1. Al8 Ru1 in I4/mmm: r2SCAN meta-GGA DOS at EF 0.42 per eV per atom
2. TiV4Cr in P4/mmm: r2SCAN meta-GGA DOS at EF 0.99 per eV per atom